Er3GaS6 (Cmc21)
functional: DFT-r2SCAN
remark: 4f levels left out
energy above hull (E<sub>hull</sub>): 0.0 meV/atom
ρ: 5.71 g/cm^3
experiment: density 5.83 g/cm³ (orthorhombic, X-ray density)

Rb3AgS2 (Ibam)
functional: r2SCAN+rVV10
energy above hull (E<sub>hull</sub>): 58 meV/atom
cohesive energy per atom: 2.94 eV per atom
ρ: 3.39 g/cm^3